DFT results

GGA-PBEsol predicts that rock salt MgTe has a mean linear thermal expansion coefficient at 300 K of 18.57 10⁻⁶/K, a mean Grüneisen parameter at 300 K of 1.808, a heat capacity at constant pressure at 300 K of 49.42 J/(mol K) and an entropy at 298.15 K of 79.30 J/(mol K). In experiments on MgTe (hexagonal, P63mc), the standard entropy is 74.5 J/(mol K) (298 K).

GGA-PBEsol predicts that CsCl-type YZn (pressure: 2 GPa) has a mean linear thermal expansion coefficient at 300 K of 11.03 10⁻⁶/K, a mean Grüneisen parameter at 300 K of 1.252, a heat capacity at constant pressure at 300 K of 50.44 J/(mol K) and an entropy at 298.15 K of 82.18 J/(mol K).

GGA-PBEsol predicts that B1 VC has a mean linear thermal expansion coefficient at 300 K of 6.244 10⁻⁶/K, a mean Grüneisen parameter at 300 K of 1.853, a heat capacity at constant pressure at 300 K of 35.40 J/(mol K) and an entropy at 298.15 K of 27.96 J/(mol K). Experimentally, it has a linear thermal expansion coefficient of 7.2 10⁻⁶/K (cubic face-centered, 293 to 2073 K), a heat capacity of 32.2 J/(mol K) (293 K) and a standard entropy of 6.77 cal/(mol K) (298 K, nonstoichiometric compound).

GGA-PBEsol gives WP [P-6m2] a mean linear thermal expansion coefficient at 300 K of 5.042 10⁻⁶/K, a mean Grüneisen parameter at 300 K of 1.534, a heat capacity at constant pressure at 300 K of 43.44 J/(mol K) and an entropy at 298.15 K of 48.00 J/(mol K).